Calculated properties

## Cu<sub>3</sub>Ag<sub>6</sub>In<sub>2</sub> (C2/m)
rVV10 results
remark: doubtful: it includes the strain energy of another functional's geometry
formation energy from the elements: 0.1 eV/atom